First-principles data

KUO₂S (P4mm, #99) by r²SCAN => formation energy relative to the convex hull 38 meV/atom, cohesive energy per atom 5.67 eV atom⁻¹, theoretical density 5.78 g/cm^3, formation energy per atom including spin-orbit coupling -2.709 eV atom⁻¹
KTl2WCl8 (P2/m) by r2SCAN+U+rVV10 => formation energy relative to the convex hull 99 meV/atom, theoretical density 4.22 g/cm^3
Na₂Ni₂PtO₆ (C2/m, #12) by r2SCAN+U => formation energy relative to the convex hull 8 meV/atom, theoretical density 6.10 g/cm^3, formation energy per atom including spin-orbit coupling -1.238 eV atom⁻¹
NaLu(SeO₄)₂ (C2/m, #12) by r²SCAN => formation energy relative to the convex hull 9 meV/atom, cohesive energy per atom 4.40 eV atom⁻¹, theoretical density 4.49 g/cm^3
PdCr2O6 (Pnnm) by r2SCAN+U => formation energy relative to the convex hull 54 meV/atom, theoretical density 5.50 g/cm^3
NaScW2O8 (P2/c) by r²SCAN => formation energy relative to the convex hull 7 meV/atom, cohesive energy per atom 6.34 eV atom⁻¹, theoretical density 6.43 g/cm^3, formation energy per atom including spin-orbit coupling -2.679 eV atom⁻¹; vs lab value: density = 6.34 g/cm³ (single crystal)
RbPdF₅ (Imma, #74) by r²SCAN => formation energy relative to the convex hull 68 meV/atom, cohesive energy per atom 3.28 eV atom⁻¹, theoretical density 3.94 g/cm^3
NbSiO4 (I41/amd) by r²SCAN => formation energy relative to the convex hull 101 meV/atom, cohesive energy per atom 6.55 eV atom⁻¹, theoretical density 4.80 g/cm^3
C₆H₈ClN₃O₅ (P1̄, #2) by r2SCAN+rVV10 => formation energy relative to the convex hull 575 meV/atom, cohesive energy per atom 4.31 eV atom⁻¹, theoretical density 1.78 g/cm^3
Ba₄Rh (Cmmm, #65) by r2SCAN+rVV10 => formation energy relative to the convex hull 0.0 meV/atom, cohesive energy per atom 3.12 eV atom⁻¹, theoretical density 4.28 g/cm^3
C17H14F3N3O2S (P-1) by r2SCAN+rVV10 => formation energy relative to the convex hull 299 meV/atom, cohesive energy per atom 5.01 eV atom⁻¹, theoretical density 1.62 g/cm^3
Sr₄CaS₅ (I4/mmm, #139) by r2SCAN+rVV10 => formation energy relative to the convex hull 15 meV/atom, cohesive energy per atom 5.01 eV atom⁻¹, theoretical density 3.46 g/cm^3
Rb₂Li₁₄Sn₃O₁₄ (Immm, #71) by r²SCAN => formation energy relative to the convex hull 0.0 meV/atom, cohesive energy per atom 4.22 eV atom⁻¹, theoretical density 4.05 g/cm^3, formation energy per atom including spin-orbit coupling -2.002 eV atom⁻¹
C₈H₆BrCl₃O (P1̄, #2) by r2SCAN+rVV10 => formation energy relative to the convex hull 247 meV/atom, cohesive energy per atom 4.59 eV atom⁻¹, theoretical density 2.07 g/cm^3
CsNaZrSe₃ (Cmcm, #63) by r2SCAN+rVV10 => formation energy relative to the convex hull 40 meV/atom, cohesive energy per atom 4.22 eV atom⁻¹, theoretical density 4.17 g/cm^3
CsBa₂PuO₅ (Immm, #71) by r²SCAN => formation energy relative to the convex hull 0.0 meV/atom, cohesive energy per atom 5.32 eV atom⁻¹, theoretical density 6.75 g/cm^3, formation energy per atom including spin-orbit coupling -2.884 eV atom⁻¹